Simulation summary

Within r²SCAN+rVV10, ReSb5O12(SO4)4 (space group R3) is found to have a unit-cell volume (hexagonal axes, Z = 3) of 1386 Å³ and a volume per atom of 12.16 Å³.
triclinic NH8In8PI10 (space group P1, triclinic) was studied in r²SCAN+rVV10, where its unit-cell volume equals 786.0 Å³, its number of atoms in the cell equals 28 and its volume per atom equals 28.07 Å³.
Within PET-MAD-S 1.6 (machine-learned potential), monoclinic Ge2Si3 (space group C2/m, monoclinic) is found to have a unit-cell volume of 422.7 Å³ and a number of formula units Z of 4.
Within HSE06, Si3CS8 (space group C2) is found to have a unit-cell volume (Z = 2) of 585.2 Å³ and a volume per atom of 24.38 Å³.
Within r²SCANh, cubic Lu2CaO4 (space group Fd-3m, cubic) is found to have a unit-cell volume (56 atoms) of 836.1 Å³ and a volume per atom of 14.93 Å³.
tetragonal WMo5Si2 (space group P-4m2, tetragonal) was studied in r²SCAN, where its unit-cell volume equals 116.9 Å³, its number of formula units Z equals 1 and its volume per atom equals 14.61 Å³.
orthorhombic dipotassium peroxide (space group Cmce, orthorhombic) was studied in HSE06, where its unit-cell volume equals 305.6 Å³ and its number of formula units Z equals 4.
tetragonal copper monoxide (space group P4_2/mmc, tetragonal) was studied in LDA, where its unit-cell volume (4 atoms) equals 41.14 Å³.
Within OFR2, tetragonal AgBaN2 (space group P4/mmm, tetragonal) is found to have a unit-cell volume of 67.88 Å³, a number of atoms in the cell of 4 and a volume per atom of 16.97 Å³.
Within r²SCAN, monoclinic Zr4Hf8MgLi3N16 (space group C2/m, monoclinic) is found to have a unit-cell volume (Z = 2) of 719.4 Å³.
Within r²SCAN, beta-MgAgSb (space group P4/nmm) is found to have a unit-cell volume of 133.1 Å³, a number of atoms in the cell of 6 and a volume per atom of 22.19 Å³.
tetragonal Ti2La3N6 (space group I4/mmm, tetragonal) was studied in r²SCAN, where its unit-cell volume (22 atoms) equals 320.1 Å³.
Within PET-OMat-S (machine-learned potential), orthorhombic InAlSc3N5 (space group Cmcm, orthorhombic) is found to have a unit-cell volume of 452.2 Å³ and a number of formula units Z of 4.
Within optB88-vdW+U, rhombohedral MoMn3O6 (space group R-3, rhombohedral) is found to have a unit-cell volume (hexagonal axes) of 726.7 Å³, a number of atoms in the cell of 60 and a volume per atom of 12.11 Å³.
Within r²SCAN, Nd2CuO4-type PdLa2O4 is found to have a unit-cell volume (Z = 2) of 208.0 Å³.
monoclinic InSnBa2 (space group Cm, monoclinic) was studied in PET-OMat-S (machine-learned potential), where its unit-cell volume (Z = 2) equals 375.5 Å³.
Within MACE-MPA-0 (machine-learned potential), triclinic NbTaY2O8 (space group P1, triclinic) is found to have a unit-cell volume of 148.8 Å³ and a number of formula units Z of 1.
cubic gadolinium sesquioxide (space group Ia-3, cubic) was studied in PBEsol, where its unit-cell volume (Z = 16) equals 1232 Å³.
Within r²SCAN, hexagonal BeHf6Ge2 (space group P-62m, hexagonal) is found to have a unit-cell volume (9 atoms) of 169.8 Å³.
Within r²SCAN-L, tetragonal Al3Sc2 (space group P4/m, tetragonal) is found to have a unit-cell volume (Z = 2) of 183.8 Å³.
K2NiF4-type ZrSr2O4 was studied in r²SCAN+rVV10, where its unit-cell volume (14 atoms) equals 214.6 Å³ and its volume per atom equals 15.33 Å³.
rhombohedral ZnPb4SeTe4 (space group R3m, rhombohedral) was studied in SevenNet-l3i5 (machine-learned potential), where its unit-cell volume (hexagonal axes) equals 1235 Å³ and its number of formula units Z equals 3.
MgHf2O5 (space group Cmcm) was studied in TM, where its unit-cell volume equals 420.3 Å³ and its number of atoms in the cell equals 32.
Within r²SCAN+rVV10, tetragonal ZrGaSe (space group P4/nmm, tetragonal) is found to have a unit-cell volume of 115.1 Å³ and a number of atoms in the cell of 6.
Within HSE06, In5GaP6 (space group Pm) is found to have a unit-cell volume (12 atoms) of 296.9 Å³.
cubic Al3FeN4 (space group P-43m, cubic) was studied in r²SCAN, where its unit-cell volume equals 85.92 Å³ and its number of atoms in the cell equals 8.
Within HSE06, tetragonal ZnAgSbO4 (space group I-4, tetragonal) is found to have a unit-cell volume (14 atoms) of 239.7 Å³.
Within r²SCAN, tetragonal PtNiSi (space group P4/nmm, tetragonal) is found to have a unit-cell volume of 75.84 Å³ and a number of atoms in the cell of 6.
tetragonal Cu4Pd4Pt (space group I4/mmm, tetragonal) was studied in EAM (force field), where its unit-cell volume equals 241.1 Å³ and its number of formula units Z equals 2.
Within r²SCAN+rVV10, cubic Tb4Sb3 (space group I-43d, cubic) is found to have a unit-cell volume of 768.9 Å³ and a number of formula units Z of 4.
monoclinic niobium(IV) chloride (space group C2/m, monoclinic) was studied in r²SCAN+D3(BJ), where its unit-cell volume equals 484.6 Å³ and its number of formula units Z equals 4.
Within r²SCAN, tetragonal NiSc2Mg (space group P4/mmm, tetragonal) is found to have a unit-cell volume of 77.92 Å³ and a number of formula units Z of 1.